Formula	Space group	Functional	Result
RbTaS3	P63mc	DFT-r2SCAN	total magnetic moment 0.00 μB/formula unit
Mn3Br2Cl5	P-1	r²SCAN+rVV10	magnetic moment 0.00 μB/formula unit